When cubic Mg$_{7}$Mn [Fm$\bar{3}$m, cubic] is calculated with WC (remark: not the ground state), the net magnetic moment is 3.60 μB/formula unit. When tetragonal Ni$_{2}$(PO$_{4}$)Cl [I4$_{1}$/amd, tetragonal] is calculated with r2SCAN+U, the total magnetic moment is 0.00 μB/formula unit. When Co$_2$ErSi$_2$ [I4/mmm] is calculated with r2SCAN meta-GGA (remark: 4f moments left out), the net moment is 0.00 μB/formula unit. When monoclinic SnGeTe$_{2}$ [Pm, monoclinic] is calculated with r2SCAN meta-GGA, the total spin moment per formula unit is 0.00 μB. When tetragonal Cr$_{2}$MnPt$_{9}$ [P4/mmm, tetragonal] is calculated with r2SCAN meta-GGA, the magnetic moment is 0.00 μB/formula unit. When orthorhombic Pb$_{2}$Cd$_{3}$O$_{7}$ [Cmc2$_{1}$, orthorhombic] is calculated with r2SCAN meta-GGA, the magnetic moment is 0.00 μB per formula unit. When PbPtS [P213] is calculated with r2SCAN meta-GGA, the magnetic moment is 0.00 μB/formula unit. We ran r2SCAN+rVV10 on CsHf12Ge12Sb8Te4 [Fmmm] and found that its magnetic moment is 0.00 μB per formula unit.